DFT results

r2SCAN+D3(BJ) run on CH₂ClI (Pna2₁), at 4 GPa finished: maximum first-shell bond length around chlorine = 1.758 Å, volume change = -20.94 %